DFT results

According to r2SCAN meta-GGA, BaMgIn2Al (I-4m2) has an energy above the convex hull of 17 meV atom⁻¹, a cohesive energy of the solid of 2.84 eV per atom, a total DOS at the Fermi energy of 0.32 per eV per atom, a bare electronic specific heat coefficient γ of 3.80 mJ/(mol K²) and a mass density of 4.98 g/cm^3.

At the r2SCAN meta-GGA level, Cu2AuGe4 (C2/m) shows an energy above the convex hull of 158 meV atom⁻¹, a cohesive energy of the solid of 3.68 eV per atom, a total DOS at the Fermi energy of 0.36 per eV per atom, a bare electronic specific heat coefficient γ of 5.95 mJ/(mol K²), a mass density of 8.53 g/cm^3 and a heat of formation with spin-orbit effects included of 0.133 eV per atom.

At the r²SCAN+rVV10 level, AgV2Te4 (I41/amd) shows an energy above the convex hull of 99 meV atom⁻¹, a cohesive energy of the solid of 3.66 eV per atom, a total DOS at the Fermi energy of 0.52 per eV per atom, a bare electronic specific heat coefficient γ of 8.68 mJ/(mol K²), a mass density of 6.37 g/cm^3 and a heat of formation with spin-orbit effects included of -0.368 eV per atom.

At the r²SCAN+rVV10 level, ordered Hg0.75Zn0.25Te (I-42m) shows an energy above the convex hull of 4 meV atom⁻¹, a cohesive energy of the solid of 1.99 eV per atom, a total DOS at the Fermi energy of 0.001 per eV per atom, a bare electronic specific heat coefficient γ of 0.006 mJ/(mol K²), a mass density of 7.43 g/cm^3 and a heat of formation with spin-orbit effects included of -0.262 eV per atom.

According to r2SCAN meta-GGA, NiRhSn (P4/nmm) has an energy above the convex hull of 128 meV atom⁻¹, a cohesive energy of the solid of 4.65 eV per atom, a total DOS at the Fermi energy of 0.75 per eV per atom, a bare electronic specific heat coefficient γ of 5.34 mJ/(mol K²), a mass density of 10.15 g/cm^3 and a heat of formation with spin-orbit effects included of -0.195 eV per atom.

According to r2SCAN meta-GGA, TaCo2Rh (P4/mmm) has an energy above the convex hull of 27 meV atom⁻¹, a cohesive energy of the solid of 5.97 eV per atom, a total DOS at the Fermi energy of 0.68 per eV per atom, a bare electronic specific heat coefficient γ of 6.40 mJ/(mol K²), a mass density of 12.87 g/cm^3 and a heat of formation with spin-orbit effects included of -0.266 eV per atom.

At the r2SCAN meta-GGA level, V5WAl2 (Pbam) shows an energy above the convex hull of 89 meV atom⁻¹, a cohesive energy of the solid of 4.98 eV per atom, a total DOS at the Fermi energy of 0.73 per eV per atom, a bare electronic specific heat coefficient γ of 13.84 mJ/(mol K²), a mass density of 7.31 g/cm^3 and a heat of formation with spin-orbit effects included of -0.159 eV per atom.

According to r²SCAN+rVV10, Rb3Ce2ThTe6 (C2/m) has an energy above the convex hull of 12 meV atom⁻¹, a cohesive energy of the solid of 4.28 eV per atom, a total DOS at the Fermi energy of 0.77 per eV per atom, a bare electronic specific heat coefficient γ of 21.7 mJ/(mol K²), a mass density of 5.40 g/cm^3 and a heat of formation with spin-orbit effects included of -1.563 eV per atom.

According to r2SCAN meta-GGA, Pt8Cu3B2 (C2/m) has an energy above the convex hull of 85 meV atom⁻¹, a cohesive energy of the solid of 5.49 eV per atom, a total DOS at the Fermi energy of 0.41 per eV per atom, a bare electronic specific heat coefficient γ of 12.5 mJ/(mol K²), a mass density of 16.06 g/cm^3 and a heat of formation with spin-orbit effects included of -0.114 eV per atom.

According to r2SCAN meta-GGA, CoPd3 (R-3m) has an energy above the convex hull of 30 meV atom⁻¹, a cohesive energy of the solid of 4.25 eV per atom, a total DOS at the Fermi energy of 0.84 per eV per atom, a bare electronic specific heat coefficient γ of 7.96 mJ/(mol K²) and a mass density of 11.17 g/cm^3.

According to r2SCAN meta-GGA, Ni21Zn2B6 (Fm-3m) has an energy above the convex hull of 0.0 meV atom⁻¹, a cohesive energy of the solid of 5.00 eV per atom, a total DOS at the Fermi energy of 0.57 per eV per atom, a bare electronic specific heat coefficient γ of 38.6 mJ/(mol K²) and a mass density of 8.51 g/cm^3.

At the r2SCAN meta-GGA level, CoGa3 (Pnma) shows an energy above the convex hull of 53 meV atom⁻¹, a cohesive energy of the solid of 3.45 eV per atom, a total DOS at the Fermi energy of 0.42 per eV per atom, a bare electronic specific heat coefficient γ of 3.96 mJ/(mol K²) and a mass density of 7.77 g/cm^3. Experimentally, CoGa3 (tetragonal, P42/mnm) has a Sommerfeld coefficient of 2.5 mJ/(mol K²).

According to r2SCAN meta-GGA, SrAu3Si2 (C2/m) has an energy above the convex hull of 78 meV atom⁻¹, a cohesive energy of the solid of 3.99 eV per atom, a total DOS at the Fermi energy of 0.37 per eV per atom, a bare electronic specific heat coefficient γ of 5.16 mJ/(mol K²), a mass density of 10.08 g/cm^3 and a heat of formation with spin-orbit effects included of -0.442 eV per atom.

According to r2SCAN meta-GGA, Sr3Ge2N2 (P21/m) has an energy above the convex hull of 0.0 meV atom⁻¹, a cohesive energy of the solid of 4.06 eV per atom, a total DOS at the Fermi energy of 0.15 per eV per atom, a bare electronic specific heat coefficient γ of 2.52 mJ/(mol K²) and a mass density of 4.63 g/cm^3.

At the r2SCAN meta-GGA level, Zr6C3N2 (C2/m) shows an energy above the convex hull of 0.0 meV atom⁻¹, a cohesive energy of the solid of 7.41 eV per atom, a total DOS at the Fermi energy of 0.30 per eV per atom, a bare electronic specific heat coefficient γ of 7.7 mJ/(mol K²) and a mass density of 6.65 g/cm^3.

At the r2SCAN meta-GGA level, YMg2Sn (P4/mmm) shows an energy above the convex hull of 44 meV atom⁻¹, a cohesive energy of the solid of 3.16 eV per atom, a total DOS at the Fermi energy of 0.31 per eV per atom, a bare electronic specific heat coefficient γ of 2.96 mJ/(mol K²), a mass density of 4.45 g/cm^3 and a heat of formation with spin-orbit effects included of -0.464 eV per atom.

According to r2SCAN meta-GGA, ZrTi4Se8 (R-3m) has an energy above the convex hull of 33 meV atom⁻¹, a cohesive energy of the solid of 4.81 eV per atom, a total DOS at the Fermi energy of 0.49 per eV per atom, a bare electronic specific heat coefficient γ of 14.9 mJ/(mol K²) and a mass density of 5.34 g/cm^3.

At the r2SCAN meta-GGA level, LaPd2Au4 (I4/mmm) shows an energy above the convex hull of 33 meV atom⁻¹, a cohesive energy of the solid of 4.25 eV per atom, a total DOS at the Fermi energy of 0.36 per eV per atom, a bare electronic specific heat coefficient γ of 5.88 mJ/(mol K²), a mass density of 14.1 g/cm^3 and a heat of formation with spin-orbit effects included of -0.566 eV per atom.

According to r2SCAN meta-GGA, PdPtAu4 (Amm2) has an energy above the convex hull of 52 meV atom⁻¹, a cohesive energy of the solid of 3.92 eV per atom, a total DOS at the Fermi energy of 0.31 per eV per atom, a bare electronic specific heat coefficient γ of 4.44 mJ/(mol K²), a mass density of 18.05 g/cm^3 and a heat of formation with spin-orbit effects included of -0.019 eV per atom.

According to r2SCAN meta-GGA, Ca2ZnP (Amm2) has an energy above the convex hull of 108 meV atom⁻¹, a cohesive energy of the solid of 3.10 eV per atom, a total DOS at the Fermi energy of 0.23 per eV per atom, a bare electronic specific heat coefficient γ of 2.12 mJ/(mol K²) and a mass density of 3.13 g/cm^3.

According to r2SCAN meta-GGA, Y2Pt8Sb (Amm2) has an energy above the convex hull of 88 meV atom⁻¹, a cohesive energy of the solid of 5.90 eV per atom, a total DOS at the Fermi energy of 0.42 per eV per atom, a bare electronic specific heat coefficient γ of 10.8 mJ/(mol K²), a mass density of 14.59 g/cm^3 and a heat of formation with spin-orbit effects included of -0.760 eV per atom.

At the r²SCAN+rVV10 level, AuSb5 (C2/m) shows an energy above the convex hull of 51 meV atom⁻¹, a cohesive energy of the solid of 2.94 eV per atom, a total DOS at the Fermi energy of 0.42 per eV per atom, a bare electronic specific heat coefficient γ of 5.94 mJ/(mol K²), a mass density of 8.34 g/cm^3 and a heat of formation with spin-orbit effects included of 0.025 eV per atom.

At the r2SCAN meta-GGA level, Sr2Au3Sn (Pmm2) shows an energy above the convex hull of 36 meV atom⁻¹, a cohesive energy of the solid of 3.62 eV per atom, a total DOS at the Fermi energy of 0.33 per eV per atom, a bare electronic specific heat coefficient γ of 4.74 mJ/(mol K²), a mass density of 9.32 g/cm^3 and a heat of formation with spin-orbit effects included of -0.767 eV per atom.

At the r2SCAN meta-GGA level, CaFeHf2N4 (Cmcm) shows an energy above the convex hull of 69 meV atom⁻¹, a cohesive energy of the solid of 6.25 eV per atom, a total DOS at the Fermi energy of 0.22 per eV per atom, a bare electronic specific heat coefficient γ of 4.08 mJ/(mol K²), a mass density of 8.60 g/cm^3 and a heat of formation with spin-orbit effects included of -1.416 eV per atom.